Simulation summary

compound  space group  method  result
HfTiN2  P4/mmm  LDA  unit cell volume 40.99 Å³; number of atoms in the cell 4; volume per atom 10.25 Å³
CoAu₂Te₅  C2/c  r2SCAN+rVV10  unit-cell volume 1665 Å³; number of formula units Z 8
LaLuSi₂O₇  C2  PBEsol  conventional cell volume (22 atoms) 294.4 Å³
YPt₃B₂  P6/mmm  PBEsol  volume of the conventional unit cell (6 atoms) 82.95 Å³